| Compound | Symmetry | System | Theory | Remark | Result |
|---|---|---|---|---|---|
| C32H22F10N2O6 | P-1 | - | r2SCAN+rVV10 | - | number of electrons in occupied 2p states per C atom 2.5; DOS-weighted average of E − E_VBM over occupied C 2p states -5.06 eV; number of electrons in occupied 1s states per H atom 0.6; DOS-weighted average of E − E_VBM over occupied H 1s states -5.13 eV; number of electrons in occupied 2p states per O atom 4.6; DOS-weighted average of E − E_VBM over occupied O 2p states -4.08 eV |
| ordered GeS0.5Se1.5 | - | 2D sheet | HSE03 | doubtful: this k-mesh is coarse for a metal | electron affinity χ 5.77 eV |
| La3Pt2 | No. 148 | - | r2SCAN | - | average QTAIM atomic volume of La 25.4 Å³; average QTAIM atomic volume of Pt 31.7 Å³ |
| ZnO/Mg0.1875Zn0.8125O grown on ZnO(10−10) | - | - | HSE06 + spin-orbit coupling | this method failed a lab check: barrier for holes | valence-band offset (ZnO minus Mg0.1875Zn0.8125O) 0.141 eV |
| ordered Hf0.5Zr0.5O2 | No. 2 | point defect V(O), site 2i at 0.43 0.17 0.34 | HSE06 | further charges may be stable | full width at half maximum of the emission band at room temperature for hole capture at charge +1 0.68 eV |
| Ba2AgAuO4 | No. 12 | - | r2SCAN+D4 | - | enthalpy of formation -1.60 eV atom⁻¹ |
| Hf3RuZn2 | No. 123 | - | r2SCAN | - | imaginary part of the interband dielectric function at 3 eV 13; imaginary part of the interband dielectric function at 5 eV 11 |
| AuRhSnSe3 | No. 63 | - | r2SCAN | - | intraband plasma frequency 1.90 eV; Fermi velocity v_F (rms) 2.87 ×10⁵ m/s; interconnect figure of merit ρλ 44.4 ×10⁻¹⁶ Ω m²; lowest free-carrier plasma energy 1.39 eV; maximum Drude plasma frequency 2.37 eV; ρλ along the most favorable axis 34.2 ×10⁻¹⁶ Ω m² |